{"formula": "MgO₄Pt₃", "sg": "C2/m", "xc": "DFT (r2SCAN)", "remark": "the magnetic order is undecided", "magnetization M [Bohr magnetons per atom]": 0.00}
{"formula": "Br₉Cs₃Mo₂", "sg": "R3m", "xc": "r2SCAN+rVV10", "magnetization M [Bohr magnetons per atom]": 0.43}
{"formula": "AlMgSi", "sg": "Pnma", "xc": "DFT-PBEsol", "magnetization M [Bohr magnetons per atom]": 0.00}
{"formula": "GeSb₂Zr₄", "sg": "I4/mcm", "xc": "DFT-PBE", "magnetization M [Bohr magnetons per atom]": 0.00}